Calculated properties

crystal	space group	functional	ε1 at 633 nm	absorptive part ε2 of the complex permittivity for 633 nm light
MnPt₆Zn	P4/mmm	DFT (r2SCAN)	-4.9	24
B₂LuOs₃	P6/mmm	DFT (r2SCAN)	-8.3	10